First-principles data

formula	space group	functional	absorption cross section per particle volume (C_abs/V) for a small sphere immersed in water, 400 to 700 nm [μm²/μm³]	absorption cross section per particle volume (C_abs/V) for a small sphere immersed in water, 700 to 1350 nm [μm²/μm³]
InSn₂Bi	I4̄2d	r2SCAN+rVV10	11	5.6